ordered Ba1.5Sr0.5CaMoO6 [P-4m2] / r²SCAN / mean electronic permittivity: 4.41